Simulation summary

Formula & Space group & System & Method & Remark & Number of unpaired electrons per defect of charge 0 & Number of unpaired electrons per defect of charge -1 \\
\hline
Cu2SiTe3 & Cc & Te on the Si site & r2SCAN+rVV10 with HSE06 band edges & further charges may be stable & 0.00 & 1 \\